DFT results

In5AlP4Bi2 (space group P3m1) was studied in DFT-PBEsol, where its cell volume V equals 337.9 Å³, its number of formula units Z equals 1 and its volume per atom equals 28.16 Å³. Within DFT-HSE06, Ti4SiC2As (space group P-6m2) is found to have a cell volume V (Z = 1) of 102.9 Å³. MgHg4STe2Se2 (space group Pm) was studied in DFT-r2SCAN, where its cell volume V equals 613.0 Å³ and its number of atoms in the cell equals 20. Sr2NbTiO6 (space group P4/mmm) was studied in DFT-PBEsol, where its cell volume V (10 atoms) equals 124.1 Å³. Within r2SCAN+rVV10, Ni3Te4 (space group R-3m) is found to have a cell volume V (hexagonal axes, 21 atoms) of 440.2 Å³ and a volume per atom of 20.96 Å³. Within DFT-PBEsol, CdSnSi2O6 (space group C2/c) is found to have a cell volume V (40 atoms) of 513.4 Å³. Within DFT-r2SCAN, GdRhIn2 (space group Cmcm) is found to have a cell volume V of 349.9 Å³, a number of atoms in the cell of 16 and a volume per atom of 21.87 Å³. Within r2SCAN+rVV10, Ba3Zr2Se3S4 (space group I4/mmm) is found to have a cell volume V of 667.0 Å³ and a number of formula units Z of 2.